* SrWO4 in P21/c: DFT (r2SCAN) Pugh's ratio B/G 2.34, v<sub>l</sub> 3.80 km/s, transverse speed of sound 1.98 km/s, mean acoustic wave velocity 2.22 km/s, θ<sub>Debye</sub> 264 K, minimum lattice thermal conductivity 0.69 W/(m·K)
* Rb3CoRh2S6 in C2/m: DFT (r2SCAN) theoretical E<sub>g</sub> 1.26 eV
* Ba2 Se3 Y1 in C2/m, no. 12: r2SCAN+rVV10 Ba 5p electron count per atom (filled states) 6.0, mean energy of the filled barium 5p states measured from the Fermi level -14.44 eV, Y 4d electron count per atom (filled states) 1.9, Se 4p electron count per atom (filled states) 5.1, mean energy of the filled selenium 4p states measured from the Fermi level -4.11 eV
* RaCm<sub>2</sub>F<sub>8</sub> in C2/m, no. 12: r2SCAN shifted to the HSE06 gap principal index of refraction at λ = 589 nm with vibration direction 35° from c 1.60, principal refractive index at 589 nm (25° from a) 1.60, index of refraction along b at a wavelength of 589 nm 1.61
* Cl2 Gd2 O7 Ta2 in C2/m, no. 12: DFT (r2SCAN) net magnetization 0.00 μB/atom
* S3 Sn1 Zr1 in Pnma, no. 62, Nb-on-Zr substitution: DD-RSH-CAM (0/1+) level relative to the valence band maximum 0.81 eV, (0/1+) level's depth below the conduction band minimum 0.84 eV, (1-/0) level relative to the valence band maximum 1.30 eV, (1-/0) level's depth below the conduction band minimum 0.34 eV, (2-/1-) level relative to the valence band maximum 1.57 eV, (2-/1-) level's depth below the conduction band minimum 0.08 eV
* Mg1 Pd1 Sn3 in C2/m, no. 12: DFT (r2SCAN) (remark: metallic, and in good metals electrons carry most of the heat) Pugh's ratio B/G 2.94, v<sub>l</sub> 3.71 km/s, transverse speed of sound 1.79 km/s, mean acoustic wave velocity 2.02 km/s, θ<sub>Debye</sub> 209 K, minimum lattice thermal conductivity 0.49 W/(m·K)
* Au6In5Bi in R32, +4.5% uniaxial strain along [1-100], other dimensions held: DFT (r2SCAN) average nearest-neighbor distance ⟨d<sub>NN</sub>⟩ 2.826 angstrom, minimum first-shell coordination distance d<sub>min</sub> of Bi 3.021 angstrom, longest Bi–X distance (X = first-shell neighbor) 3.054 angstrom
* Ca2 Ga3 In1 Zn4 in P-4m2, no. 115: DFT (r2SCAN) ε″ (interband, 0.5 eV) 38, ε″ (interband, 0.75 eV) 25, ε″ (interband, 1 eV) 15, ε″ (interband, 1.25 eV) 12, ε″ (interband, 1.5 eV) 14, ε″ (interband, 2 eV) 20
* melt-quenched amorphous HfO<sub>2</sub>-Ta<sub>2</sub>O<sub>5</sub>-Al<sub>2</sub>O<sub>3</sub> (molar ratio 84.4:11.6:4): r2SCAN+rVV10 (remark: a learned potential made the glass) mass per unit volume 8.823 g cm⁻³, E 145.472 GPa, average coordination number of the cations 6.253, mean nearest-neighbour bond distance 2.072 angstrom, E<sub>form</sub> -3.546 eV atom⁻¹
* tetragonal AgGaSe<sub>2</sub>(101) on top of tetragonal CdGeAs<sub>2</sub>(101), lattice match 2: hybrid DFT (HSE06) (remark: this method missed its lab check) VBO (AgGaSe<sub>2</sub> relative to CdGeAs<sub>2</sub>) -1.09 eV, CBO (AgGaSe<sub>2</sub> relative to CdGeAs<sub>2</sub>) -0.15 eV
* Al2 S2 Te1 in I4<sub>1</sub>md, no. 109, for T = 600 K: r2SCAN+rVV10 frequency at 50% cumulative lattice thermal conductivity 32 cm⁻¹, frequency at 90% cumulative lattice thermal conductivity 177 cm⁻¹
* Co1 Mg2 Si2 in C2/m, no. 12: DFT (r2SCAN) unscreened intraband plasma energy 4.00 eV, minimum principal-axis bare plasma energy ħω_p,min 3.10 eV, energy of the lowest-lying plasmon 16.84 eV, solar-weighted absorptance of an optically thick sample 46 %, luminous transmittance of a 10 nm thick film 25 %, bandwidth of hyperbolic dispersion 0.00 eV
* Cd1 Cl6 Mn1 Na2 in R3, no. 146: rMS-RPBEl formation enthalpy -1.35 eV atom⁻¹
* GaLuO3 in R3m: MACE-MPA-0 (machine-learned potential) mean atomic volume 13.0 A^3/atom
* Fe2 Mn1 Na2 O12 P3 in C2/c, no. 15: r2SCAN+U spacing between the uppermost valence band and the next one of like spin 0.01 eV
* orthorhombic CaH<sub>2</sub>(001) on top of tetragonal AlInAs<sub>2</sub>(001) [zincblende (100)]: r2SCAN+rVV10 with HSE06 band edges VBO (CaH<sub>2</sub> relative to AlInAs<sub>2</sub>) -1.99 eV
* Sr3HfTi2O9 in P-3m1: DFT (r2SCAN) electron effective mass m<sub>n</sub>* (density of states) 2.4 m0, N<sub>C</sub> (300 K) 9.2e+19 per cm³, energy separation between the two lowest conduction bands 0.00 eV, effective hole mass 1.9 m0, density-of-states mass m<sub>d</sub>* for holes 4.9 m0, N<sub>v</sub> at room temperature 2.7e+20 per cm³
* S1 V1 in Cmcm, no. 63, V 2p XPS peak, reference: vanadium, in space group 229: DFT (r2SCAN) binding energy with respect to the top of the valence band 512.37 eV, XPS binding energy shift 0.27 eV, initial-state core-level shift -0.70 eV, core-level shift due to final-state effects 0.97 eV
* Al8 Ir2 Si1 in C2/m, no. 12: DFT (r2SCAN) average imaginary part of the interband relative permittivity (800–2500 nm) 22
* Cl4 K2 Rb1 Tl1 in P2/m, no. 10: r2SCAN+rVV10 Rb 4p electron count per atom (filled states) 6.0, barycentre of the filled part of the Rb 4p band referenced to the valence band edge E<sub>v</sub> -8.98 eV, K 3p electron count per atom (filled states) 6.0, barycentre of the filled part of the K 3p band referenced to the valence band edge E<sub>v</sub> -11.65 eV, Tl 6s electron count per atom (filled states) 1.9, barycentre of the filled part of the Tl 6s band referenced to the valence band edge E<sub>v</sub> -2.93 eV
* Li4Be3(PO4)3Br in P-43n: DFT (r2SCAN) CBM effective mass 0.54 m0
* F6 Rh1 Sr1 Tl1 in Imma, no. 74: r2SCAN shifted to the HSE06 gap optical absorption edge at 1 μm⁻¹ (direct transitions only) 3.84 eV, theoretical offset of the absorption onset above the band gap 0.79 eV, optical absorption edge at 10 μm⁻¹ (direct transitions only) 3.91 eV, coefficient of direct absorption for 589 nm light 0.00 per μm, ideal solar cell efficiency for a 0.5 μm thick absorber with direct absorption only 0.8 %
* Co4 Si2 Y1 in P4<sub>2</sub>/mnm, no. 136: r2SCAN + spin-orbit coupling spin contribution to the magnetization 0.70 T